In2Ga3AlP6 (space group Pm)
functional: PET-OMat-S (machine-learned potential)
volume of the unit cell (Z = 1): 271.5 Å³
volume per atom: 22.62 Å³

YTaB4 (space group P6/mmm)
functional: r²SCAN
volume of the unit cell (Z = 1): 61.98 Å³
volume per atom: 10.33 Å³

AlVMoO7 (space group Pnma)
functional: r²SCAN
volume of the unit cell (40 atoms): 561.2 Å³

Au2CuSn4 (space group C2/m)
functional: HSE
volume of the unit cell: 319.4 Å³
number of formula units Z: 2
volume per atom: 22.81 Å³

Nb2CSi (space group P-6m2)
functional: GGA-PBE
volume of the unit cell (4 atoms): 56.38 Å³
volume per atom: 14.09 Å³

wurtzite AlSb
functional: PET-MAD-S 1.6 (machine-learned potential)
volume of the unit cell (Z = 2): 118.2 Å³

Zr6N (space group P-31m)
functional: r²SCAN+rVV10
volume of the unit cell: 143.6 Å³
number of atoms in the cell: 7

HfZrMoPt (space group P4mm)
functional: TPSS
volume of the unit cell: 72.53 Å³
number of atoms in the cell: 4
volume per atom: 18.13 Å³

NaMnF3 (space group Pnma)
functional: vdW-DF3-opt2
volume of the unit cell: 252.4 Å³
number of formula units Z: 4
volume per atom: 12.62 Å³

C30H20Cl2 (space group P-1)
functional: r²SCAN+rVV10
volume of the unit cell (Z = 1): 525.2 Å³

montroydite (HgO) (space group Pnma)
functional: MACE-MPA-0+D3(BJ) (machine-learned potential)
volume of the unit cell (8 atoms): 135.5 Å³

SrCdC2N4 (space group Cmcm)
functional: SevenNet-0 (machine-learned potential)
volume of the unit cell: 538.5 Å³
number of formula units Z: 4
volume per atom: 16.83 Å³

Sn5Ge4 (space group P3)
functional: r²SCAN
volume of the unit cell: 2141 Å³
number of formula units Z: 8

Mn2FeCoP4 (space group I-4)
functional: GGA-PBEsol
volume of the unit cell: 244.8 Å³
number of formula units Z: 2

cubic SrTiO3 (space group Pm-3m)
functional: GGA-PBEsol
volume of the unit cell: 58.91 Å³
number of atoms in the cell: 5
volume per atom: 11.78 Å³

MoPd (space group R-3m)
functional: PET-OMAD-S (machine-learned potential)
volume of the unit cell (hexagonal axes): 88.64 Å³
number of formula units Z: 3

Ba2ZnGe2O7 (space group P-421m)
functional: r²SCAN+rVV10
volume of the unit cell: 384.7 Å³
number of atoms in the cell: 24

Pb2MnO4 (space group P-421c)
functional: r²SCAN+U
volume of the unit cell (56 atoms): 855.7 Å³

BaSrCu4Ga2 (space group R-3m)
functional: r²SCAN+rVV10
volume of the unit cell (hexagonal axes): 509.5 Å³
number of formula units Z: 3

NaHoO2 (space group R-3m)
functional: HSE
volume of the unit cell (hexagonal axes, Z = 3): 166.0 Å³

γ-CuTi-type TiAg
functional: AM05
volume of the unit cell: 66.31 Å³
number of formula units Z: 2

Ba2PtCuZn6 (space group R-3m)
functional: GGA-PBEsol
volume of the unit cell (hexagonal axes): 637.1 Å³
number of formula units Z: 3

GdFe3(BO3)4 (space group R32)
functional: optB86b-vdW
volume of the unit cell (hexagonal axes): 605.4 Å³
number of atoms in the cell: 60

IrCo2AgAl4 (space group C2)
functional: GGA-PBEsol
volume of the unit cell (48 atoms): 621.4 Å³
volume per atom: 12.95 Å³